Computed values

| formula | symmetry | functional | formation energy per atom [eV per atom] |
|---|---|---|---|
| Mg$_{2}$Pd$_{5}$GeSi$_{2}$ | P4/mbm | r2SCAN | -0.55 |